RuWO₅ (I4mm) / PET-OMat-S (machine-learned potential) / cell volume V (14 atoms) 245.0 Å³ / volume per atom 17.50 Å³